Simulation summary

r²SCAN+U shifted to the HSE06 gap gives Na3Li3Fe2F12 in Ia-3d a direct absorption onset at α = 10 μm⁻¹ of 6.41 eV, a direct contribution to the absorption coefficient at 589 nm of 0.00 per μm and an ideal solar cell efficiency for a 0.5 μm thick absorber with direct absorption only of 0.0 %.
r²SCAN+U shifted to the HSE06 gap gives Cr3B7O13Cl in F-43c a direct absorption onset at α = 10 μm⁻¹ of 6.41 eV, a direct contribution to the absorption coefficient at 589 nm of 0.00 per μm and an ideal solar cell efficiency for a 0.5 μm thick absorber with direct absorption only of 0.0 %.
r²SCAN shifted to the HSE06 gap + SOC gives Sr2Bi2O2Te3 in C2/m a direct absorption onset at α = 10 μm⁻¹ of 1.40 eV and an ideal solar cell efficiency for a 0.5 μm thick absorber with direct absorption only of 27.3 %.
r²SCAN shifted to the HSE06 gap gives LaIrF6 in Fm-3m a direct absorption onset at α = 10 μm⁻¹ of 5.45 eV, a direct contribution to the absorption coefficient at 589 nm of 0.00 per μm and an ideal solar cell efficiency for a 0.5 μm thick absorber with direct absorption only of 0.0 %.
r²SCAN+U shifted to the HSE06 gap gives CsRbMnF6 in F-43m a direct absorption onset at α = 10 μm⁻¹ of 6.58 eV, a direct contribution to the absorption coefficient at 589 nm of 0.00 per μm and an ideal solar cell efficiency for a 0.5 μm thick absorber with direct absorption only of 0.0 %.
r²SCAN+U shifted to the HSE06 gap gives Mg6FeO8 in Fm-3m a direct absorption onset at α = 10 μm⁻¹ of 4.46 eV, a direct contribution to the absorption coefficient at 589 nm of 0.00 per μm and an ideal solar cell efficiency for a 0.5 μm thick absorber with direct absorption only of 0.3 %.
r²SCAN shifted to the HSE06 gap gives LiLuIn2F6 in Fm-3m a direct absorption onset at α = 10 μm⁻¹ of 4.29 eV, a direct contribution to the absorption coefficient at 589 nm of 0.00 per μm and an ideal solar cell efficiency for a 0.5 μm thick absorber with direct absorption only of 0.0 %.
r²SCAN shifted to the HSE06 gap gives Li5PtO4 in P-1 a direct absorption onset at α = 10 μm⁻¹ of 1.69 eV and an ideal solar cell efficiency for a 0.5 μm thick absorber with direct absorption only of 28.8 %.